- Au$_9$Ca$_2$Sn (space group R$\bar{3}$m): r²SCAN unit cell volume (hexagonal axes, 36 atoms) 749.5 Å³
- ClSbSe (space group P6$_3$mc): r2SCAN+D4 conventional cell volume (Z = 2) 169.4 Å³
- CaPb$_4$S$_5$ (space group Immm): HSE06 unit-cell volume 519.6 Å³, number of atoms in the cell 20
- AlMn (space group I4$_1$/amd): r²SCAN cell volume V 111.4 Å³, number of formula units Z 4
- AuNi$_4$Sc (space group F$\bar{4}$3m): rVV10 unit-cell volume 318.9 Å³, number of formula units Z 4
- Al$_3$Ga$_8$Mg$_3$ (space group Immm): r²SCAN unit cell volume 506.2 Å³, number of atoms in the cell 28
- AgLaSeTe (space group R3m): PBE+D3(BJ) (remark: doubtful: the cell's symmetry or starting geometry may have kept it from a lower structure) unit cell volume (hexagonal axes, Z = 3) 329.9 Å³
- NaSbW2O8 (space group I-4): PET-OMAD-S (machine-learned potential) unit cell volume 304.8 Å³, number of atoms in the cell 24
- Tl5AlBi6 (space group I4/mmm): PET-OMAD-S (machine-learned potential) cell volume V 695.5 Å³, number of formula units Z 2, volume per atom 28.98 Å³
- NbAlC2 (space group P3m1): PET-OMat-S (machine-learned potential) unit cell volume (Z = 1) 50.02 Å³
- AgFeO$_2$ (space group C2/m): GGA-PBEsol unit cell volume 88.67 Å³, number of formula units Z 2
- AsBa$_2$I (space group R$\bar{3}$m): GGA-PBEsol unit cell volume (hexagonal axes, Z = 3) 481.6 Å³
- SrBe2WN4 (space group P31c): r²SCAN cell volume V (Z = 2) 212.6 Å³
- Ir$_2$Si (space group Fm$\bar{3}$m): r2SCAN+rVV10 cell volume (12 atoms) 175.2 Å³, volume per atom 14.60 Å³
- Ba2Pt3AuSi4 (space group P-4m2): r²SCAN unit cell volume (10 atoms) 200.0 Å³
- AsBePSn (space group Cc): HSE06 conventional cell volume (Z = 4) 333.6 Å³
- NaGeP (space group P63mc): rev-vdW-DF2 volume of the conventional unit cell 130.5 Å³, number of atoms in the cell 6
- Pd$_2$Ti (space group Fmmm): SOGGA cell volume 177.0 Å³, number of atoms in the cell 12
- Mg3Zn2CdO6 (space group Pm): MACE-MPA-0 (machine-learned potential) unit cell volume 155.9 Å³, number of formula units Z 1
- Br$_3$OTa (space group C2/m): r²SCAN cell volume V (20 atoms) 554.6 Å³
- AlPdTi (space group P6$_3$/mmc): MACE-MPA-0 (machine-learned potential) volume of the unit cell (Z = 2) 92.39 Å³, volume per atom 15.40 Å³
- Nb$_2$RhV (space group P4/mmm): revTPSS unit cell volume 62.59 Å³, number of formula units Z 1, volume per atom 15.65 Å³
- AuBiCu (space group P$\bar{3}$m1): r2SCAN+rVV10 conventional cell volume (6 atoms) 123.7 Å³
- B$_2$CoCr$_2$ (space group P4/mbm): SevenNet-l3i5 (machine-learned potential) cell volume V 89.33 Å³, number of formula units Z 2